Simulation summary

SSeZr (Cm) | PET-OMat-S (machine-learned potential) | unit-cell volume (Z = 8) 606.5 Å³
MgIn2GeN4 (Pc) | r2SCANh | unit-cell volume 214.6 Å³ | number of atoms in the cell 16 | volume per atom 13.41 Å³
AuGa₄Na₃O₂₄Si₈ (P2) | r2SCAN | unit-cell volume 424.4 Å³ | number of formula units Z 1 | volume per atom 10.61 Å³
F₆MoNb (P4/mmm) | r2SCAN+U | unit-cell volume 140.5 Å³ | number of formula units Z 1